Simulation summary

- hexagonal GeSb2Te4: HSE computed minimum direct energy gap 0.59 eV
- CuAmOTe (P4/nmm): r²SCAN unscreened Drude plasma frequency ħω_p 1.50 eV, lowest principal unscreened plasma frequency 0.57 eV, lowest plasmon energy 14.58 eV, solar absorptance α_s (opaque) 72 %, light transmittance τ_v of a 10 nm layer 78 %, hyperbolic window width 0.10 eV
- FHNaO4PSn (Pnma): r2SCAN+rVV10 (remark: elastically unstable) density ρ 3.74 g/cm³
- Pd2AuBi (Fm-3m): r²SCAN unscreened Drude plasma frequency ħω_p 6.17 eV, lowest plasmon energy 11.24 eV, solar absorptance α_s (opaque) 39 %, light transmittance τ_v of a 10 nm layer 23 %, average imaginary part of the interband relative permittivity (800–2500 nm) 23
- K2SeTe2U (C2/m): r2SCAN+rVV10 mean atomic volume 34.8 Å³ per atom
- AgF5GaRb (Pmmm): r²SCAN density ρ 4.501 g/cm³, average nearest-neighbour interatomic distance 2.116 Å, unit-cell edge length a 3.828 Å, lattice constant b 5.531 Å, c-axis length 6.238 Å, Ag-site bond length averaged over the 10 nearest neighbours 2.735 Å
- Nd2O6Te (P2_12_12_1): r²SCAN B/G 2.25, longitudinal wave speed c_L 5.60 km/s, S-wave velocity V_S 2.96 km/s, mean sound velocity v_m 3.31 km/s, Θ_D 404 K, κ_L,min 1.1 W/m·K
- Co3GaTa2 (P6_3/mmc): r²SCAN shortest Co–Co distance 2.32 Å, Co–Ga nearest-neighbor distance 2.48 Å, Ta–Co nearest-neighbor distance 2.82 Å
- CuGe3Pt4Y2 (P-4m2): r²SCAN reflectance at 450 nm 41 %, reflectance at 550 nm 45 %, reflectance at 633 nm 53 %, reflectance at 650 nm 54 %
- Ag5La6 (Immm): r²SCAN La–Ag nearest-neighbor distance 3.22 Å
- F11H4O15Tm15 (P3m1): r²SCAN enthalpy of formation -3.81 eV per atom
- Fm-3m HfB12(110) on Ia-3 Y2O3(110): r2SCAN+rVV10 d_min (film–substrate) 1.48 Å, interface dipole barrier 2.42 eV